Computed values

Task: estimate the WC result for HfGeSi₂O₈ (Immm).
Answer: volume of the conventional unit cell 228.7 Å³ and number of atoms in the cell 24

Task: estimate the r²SCAN result for L12 MnNi₃ (Pm3̄m).
Answer: volume of the conventional unit cell 44.68 Å³ and number of formula units Z 1

Task: estimate the r2SCAN+rVV10 result for BaLu2Se4 (Pnma).
Answer: volume of the conventional unit cell 768.3 Å³, number of formula units Z 4 and volume per atom 27.44 Å³

Task: estimate the r2SCAN+rVV10 result for LaAgSb₂O₅ (P1̄).
Answer: volume of the conventional unit cell (Z = 8) 1144 Å³

Task: estimate the MACE-MPA-0 (machine-learned potential) result for LaRuRhSiP (C2).
Answer: volume of the conventional unit cell 171.9 Å³, number of formula units Z 2 and volume per atom 17.19 Å³

Task: estimate the SevenNet-0 (machine-learned potential) result for willemite-II Si₃N₄ (I4̄3d).
Answer: volume of the conventional unit cell 272.5 Å³, number of formula units Z 4 and volume per atom 9.733 Å³

Task: estimate the r²SCAN result for AgMgAlF₆ (Imma).
Answer: volume of the conventional unit cell 497.9 Å³, number of formula units Z 4 and volume per atom 13.83 Å³

Task: estimate the r²SCAN result for Nb₃GaC (Cmcm).
Answer: volume of the conventional unit cell (Z = 4) 297.6 Å³

Task: estimate the r²SCAN result for Cd₂SnSiAs₄ (I4̄).
Answer: volume of the conventional unit cell (16 atoms) 417.8 Å³ and volume per atom 26.11 Å³

Task: estimate the r²SCAN result for W (I4/mmm).
Answer: volume of the conventional unit cell (2 atoms) 32.15 Å³ and volume per atom 16.08 Å³

Task: estimate the r2SCAN+U result for KFe₂SbO₅ (P3).
Answer: volume of the conventional unit cell 276.5 Å³, number of formula units Z 2 and volume per atom 15.36 Å³

Task: estimate the PET-OMat-S (machine-learned potential) result for kesterite Cu₂ZnSnS₄.
Answer: volume of the conventional unit cell 325.5 Å³, number of formula units Z 2 and volume per atom 20.34 Å³

Q: What does GGA-PBEsol give for Cu₂GaAlSeS₃ (P1)?
A: The volume of the conventional unit cell is 151.3 Å³ and the number of formula units Z is 1.

Task: estimate the EAM (force field) result for ZrTi₃Ni₈ (Immm) (remark: doubtful: it relaxed to a cell whose proportions differ from the given one's by over 8%).
Answer: volume of the conventional unit cell 316.8 Å³ and number of atoms in the cell 24

Task: estimate the HSE result for Mg₂Al₃GaO₈ (R3̄m).
Answer: volume of the conventional unit cell (hexagonal axes) 405.7 Å³, number of formula units Z 3 and volume per atom 9.660 Å³

Task: estimate the GGA-PBEsol result for Ti4Co7Si6 (Im-3m).
Answer: volume of the conventional unit cell (Z = 2) 408.6 Å³

Task: estimate the r2SCAN+D3(BJ)-ATM result for CaFAt (P4/nmm).
Answer: volume of the conventional unit cell (Z = 2) 153.6 Å³

Q: What does MACE-MPA-0 (machine-learned potential) give for Ba₄PbZr₅O₁₅ (Cmmm)?
A: The volume of the conventional unit cell is 766.1 Å³ and the number of atoms in the cell is 50.

Task: estimate the GGA-PBEsol result for BaSrAgBi (F4̄3m).
Answer: volume of the conventional unit cell 531.0 Å³ and number of formula units Z 4

Q: What does HSE give for ferroelectric LiNbO₃ (R3c)?
A: The volume of the conventional unit cell (hexagonal axes, Z = 6) is 315.9 Å³ and the volume per atom is 10.53 Å³.

Q: What does rVV10 give for C₁₀H₁₂O₈ (P1̄) (remark: doubtful: the cell isn't fully relaxed)?
A: The volume of the conventional unit cell is 281.5 Å³ and the number of atoms in the cell is 30.

Task: estimate the r²SCAN result for NbCoNiSi2 (F222) (remark: doubtful).
Answer: volume of the conventional unit cell (Z = 4) 254.7 Å³ and volume per atom 12.74 Å³

Task: estimate the PET-OMAD-S (machine-learned potential) result for TaAsTe (Immm).
Answer: volume of the conventional unit cell (Z = 4) 246.5 Å³

Task: estimate the GGA-PBEsol result for Cd4Mg2Se5Te (Cm).
Answer: volume of the conventional unit cell (Z = 2) 684.5 Å³

Q: What does HSE give for Li₂SiF₆ (P4₂/mnm)?
A: The volume of the conventional unit cell is 174.4 Å³ and the number of formula units Z is 2.

Q: What does SevenNet-l3i5 (machine-learned potential) give for CrMoO₆ (P4/n) (remark: doubtful: it relaxed to a cell whose proportions differ from the given one's by over 8%)?
A: The volume of the conventional unit cell (Z = 2) is 229.9 Å³.

Task: estimate the r²SCAN result for CsAuF3 (I4/mmm).
Answer: volume of the conventional unit cell (Z = 4) 411.2 Å³ and volume per atom 20.56 Å³

Task: estimate the r2SCAN+rVV10 result for LiBe₂O₂ (R3̄m).
Answer: volume of the conventional unit cell (hexagonal axes, Z = 3) 120.0 Å³ and volume per atom 8.000 Å³

Q: What does PET-OMat-S+D3(BJ) (machine-learned potential) give for La₈As₄Sb₃P (I4/mmm)?
A: The volume of the conventional unit cell (32 atoms) is 971.8 Å³.

Task: estimate the r2SCAN+D3 result for NaSb₄F₁₃ (P1).
Answer: volume of the conventional unit cell (18 atoms) 282.6 Å³ and volume per atom 15.70 Å³

Q: What does PET-MAD-S 1.6 (machine-learned potential) give for Mg₆As₃P (R3̄m)?
A: The volume of the conventional unit cell (hexagonal axes) is 686.8 Å³ and the number of formula units Z is 3.

Q: What does r²SCAN give for Mg₂CdZnSe₄ (Cm)?
A: The volume of the conventional unit cell (16 atoms) is 416.1 Å³ and the volume per atom is 26.00 Å³.